Simulation summary

trigonal Mn2CuO6 (space group P-31m, no. 162)
functional: r²SCAN+U
magnetic moment: 0.33 μB/atom